{"compound": "Y2RhZn3", "space_group": "Cm", "method": "r2SCAN meta-GGA", "mean atomic volume [Å³/atom]": 19.2}
{"compound": "tetragonal VTaSi2As2", "space_group": "#99", "method": "HSE06 hybrid DFT", "mean atomic volume [Å³/atom]": 15.0}
{"compound": "rhombohedral InCdPSe", "space_group": "#160", "method": "GAM", "mean atomic volume [Å³/atom]": 28.7}
{"compound": "rhombohedral lead tin arsenide Pb2SnAs2", "space_group": "#166", "method": "optB86b-vdW", "mean atomic volume [Å³/atom]": 27.8}